Calculated properties

Task: estimate the r2SCAN+rVV10 result for orthorhombic AlSbSe5Sr2 (Cmc21).
Answer: energy above hull (E_hull) 12 meV/atom, cohesive energy per atom 4.10 eV per atom, mass density 4.94 g/cc and formation energy with SOC -1.436 eV per atom

Task: estimate the r2SCAN result for monoclinic Ba3Pd2Zn4 (C2/m).
Answer: plasma frequency 3.64 eV, Fermi velocity vF (rms) 4.41 ×10⁵ m/s, ρ0 × λ 18.3 ×10⁻¹⁶ Ω m², minimum plasma frequency 3.05 eV, largest principal plasma frequency 3.96 eV and best-axis ρλ 15.9 ×10⁻¹⁶ Ω m²

Task: estimate the r2SCAN+rVV10 result for cubic AuBiMg (F-43m).
Answer: unscreened free-electron (Drude) plasma energy 4.18 eV, lowest bulk plasmon energy 12.07 eV, solar absorptance of an opaque sample 50 %, visible light transmittance of a 10 nm film 25 % and absorptive part ε2 of the interband dielectric function averaged from 800 to 2500 nm 15

Q: What does r2SCAN give for KV2TeO8 (C2/m)?
A: The nearest-neighbour bond length d(V–O) is 1.61 Å, the nearest-neighbour bond length d(Te–O) is 1.98 Å and the nearest-neighbour bond length d(K–O) is 2.82 Å.

Q: What does r2SCAN give for ScCu5Ga2 (P4/mmm)?
A: The hyperbolic bandwidth is 0.00 eV and the absorptive part ε2 of the interband dielectric function averaged from 800 to 2500 nm is 40.

Q: What does HSE06 give for the tetragonal In2S2Te(001) surface (I41md) (outermost layer a half-occupied layer of In, subsurface 2 S, from the bulk band edges)?
A: The surface ionization potential is 6.50 eV.

Task: estimate the r2SCAN result for triclinic AmBa2O6Pb (P-1).
Answer: EFG Vzz (Ba) -8.42 ×10²¹ V/m², η of the EFG at Ba 0.02, absolute value of eQV_zz/h at the barium nucleus 48.1 MHz, highest NQR transition frequency for Ba 24.0 MHz, EFG Vzz (Pb) -12.7 ×10²¹ V/m² and η of the EFG at Pb 0.02

Q: What does PET-MAD-S 1.6 (machine-learned potential) give for trigonal C2In2V3Zr (P3m1)?
A: The Hill-averaged shear modulus GH is 86.74 GPa, the E_VRH is 212.8 GPa, the c11 is 241.8 GPa, the c12 is 72.59 GPa, the c13 is 74.65 GPa and the c33 is 239.4 GPa.